{"compound": "Sc2NbCo5B2", "space_group": "P4/mbm", "method": "r²SCAN", "net spin moment [μB/atom]": 0.2}
{"compound": "Ca2Au3Al4Sn", "space_group": "P-4m2", "method": "r²SCAN", "position of the reflectivity dip [nm]": 420, "dip reflectivity R_dip [%]": 52}
{"compound": "(110)-oriented antiperovskite IrMn3N surface", "space_group": "Pm-3m", "system": "terminated by a half layer of Mn over MnIrN", "method": "r²SCAN", "isotropic part of the surface stress tensor (positive for tension) [N/m]": 1.0}
{"compound": "Ba2CrO3Cl", "space_group": "P4/nmm", "method": "r2SCAN+U", "mean local plus induced spin moment per Cr atom [Bohr magnetons]": 3}
{"compound": "orthorhombic AlGaBSb3", "space_group": "Imm2", "method": "PET-MAD-S 1.6 (machine-learned potential)", "V/N [Å^3/atom]": 25}
{"compound": "orthorhombic CdCuRbF6", "space_group": "Imma", "method": "r2SCAN shifted to the HSE06 gap", "absorption threshold for vertical transitions at α = 1 μm⁻¹ [eV]": 3.51, "calculated energy difference ΔE (absorption onset minus band gap) [eV]": 0.08, "absorption threshold for vertical transitions at α = 10 μm⁻¹ [eV]": 3.99, "direct absorption coefficient at 589 nm [per μm]": 0.00, "ideal PCE at 0.5 μm absorber thickness (direct transitions only) [%]": 1.3}
{"compound": "rhombohedral ScYLi2Se2S2", "space_group": "R-3m", "method": "HSE06", "calculated smallest direct band-gap energy Eg,dir [eV]": 3.08}
{"compound": "monoclinic FeMgGe2O6", "space_group": "C2/c", "method": "r2SCAN+U", "electric field gradient Vzz at Ge [×10²¹ V/m²]": -10.9, "asymmetry parameter of the electric field gradient at Ge": 0.46, "unsigned quadrupole coupling constant (QCC) of Ge [MHz]": 51.8, "Ge NQR frequency ν_NQR (highest line) [MHz]": 8.49}
{"compound": "tetragonal In3Rb2", "space_group": "I4/mmm", "method": "HSE06", "calculated electronic band gap [eV]": 0.5}
{"compound": "triclinic NbCaO4", "space_group": "P-1", "system": "tungsten dopant on a niobium site (W_Nb)", "method": "r2SCAN, against HSE06's band edges", "depth of the donor charge transition level from the CBM [eV]": 3.07, "acceptor ionisation energy (EA − EV) [eV]": 1.63, "ionization energy of the deepest defect level, measured from the nearer band edge [eV]": 2.30}
{"compound": "UO3", "space_group": "Pm-3m", "system": "Nb on U's site", "method": "HSE06", "remark": "The perfect crystal gains by a distortion that a defect or a carrier set off in another calculation, so it is probably unstable at 0 K, and these numbers are for the undistorted form", "ε(2+/+) − Ev [eV]": 1.03, "Ec − ε(2+/+) [eV]": 2.22, "ε(+/0) − Ev [eV]": 1.49, "Ec − ε(+/0) [eV]": 1.76, "ε(0/-) − Ev [eV]": 2.15, "Ec − ε(0/-) [eV]": 1.09}
{"compound": "I41/amd YPO4(100) on R-3m NaYS2(0001)", "method": "r2SCAN+rVV10", "work of separation [J/m²]": 0.340, "smallest cross-interface atomic separation [Å]": 2.32, "dipole-induced potential shift at the interface [eV]": 0.533}
{"compound": "monoclinic FeSbTe", "space_group": "P21/c", "method": "HSE06", "lattice constant a [Å]": 6.431, "unit-cell parameter b [Å]": 6.346, "unit-cell edge length c [Å]": 6.453, "calculated density [g/cm³]": 8.499, "mean distance to the closest neighbouring atom [Å]": 2.506, "conventional-cell β [deg]": 115.1, "experiment": "density 7.97 g/cm³ (arsenopyrite type, 298 K, X-ray density)"}
{"compound": "Ca2NbPt3Si4", "space_group": "P-4m2", "method": "r²SCAN", "plasma frequency ωp [eV]": 3.31, "RMS Fermi velocity [×10⁵ m/s]": 4.32, "bulk resistivity × electron mean free path [×10⁻¹⁶ Ω m²]": 21.8, "minimum unscreened plasma frequency [eV]": 1.10, "max. plasma freq. [eV]": 3.98, "ρλ product along the best axis [×10⁻¹⁶ Ω m²]": 15.4}
{"compound": "cubic Pt2Li", "space_group": "Fd-3m", "method": "r²SCAN", "remark": "doubtful", "density of states within about 0.2 eV of the Fermi energy [states/eV per atom]": 0.367}
{"compound": "BaTe5", "space_group": "Cmmm", "method": "r2SCAN+rVV10", "average Ba Bader charge [e]": 1.40, "average Te Bader charge [e]": -0.28}
{"compound": "tetragonal Zn2IrAg", "space_group": "I-4m2", "system": "at the lattice parameters of MgIrZn2", "method": "WC", "calculated electronic band gap [eV]": 0.0}
{"compound": "InGaAs2", "system": "C migration by the interstitial mechanism, ordered zinc-blende, charge +2", "method": "HSE06", "Em in the (0 0 1) plane [eV]": 1.05}
{"compound": "Ti3NbFe", "space_group": "C2/m", "system": "at 2 GPa", "method": "r²SCAN", "V/N [Å^3/atom]": 15}
{"compound": "tetragonal Pt5Mg4Sc", "space_group": "P4/mmm", "method": "r²SCAN", "formation energy per atom [eV atom⁻¹]": -1.0}
{"compound": "eldfellite (NaFeS2O8)", "method": "r2SCAN+U", "shear elastic modulus [GPa]": 31.8, "Young modulus [GPa]": 76.7, "ν": 0.21, "calculated density [g/cm³]": 3.04, "bulk modulus of elasticity [GPa]": 33.6, "universal anisotropy index A^U": 1.8}
{"compound": "P63/mmc WS2(0001) on Pmmm KAuO2(001)", "method": "r2SCAN+rVV10", "work of separation [J/m²]": 0.287, "smallest cross-interface atomic separation [Å]": 3.16, "dipole-induced potential shift at the interface [eV]": 2.63}
{"compound": "triclinic C16H28Cl6MnN4", "space_group": "P-1", "method": "r2SCAN+rVV10 shifted to the HSE06 gap", "absorption threshold for vertical transitions at α = 1 μm⁻¹ [eV]": 4.76, "calculated energy difference ΔE (absorption onset minus band gap) [eV]": 0.48, "absorption threshold for vertical transitions at α = 10 μm⁻¹ [eV]": 5.85, "direct absorption coefficient at 589 nm [per μm]": 0.00, "ideal PCE at 0.5 μm absorber thickness (direct transitions only) [%]": 0.0}
{"compound": "(010)-oriented monoclinic CrMnF4 surface", "space_group": "P21/c", "system": "terminated by F over F and MnCr", "method": "r2SCAN+U", "Δz of surface F (positive away from the slab center) [Å]": -0.06}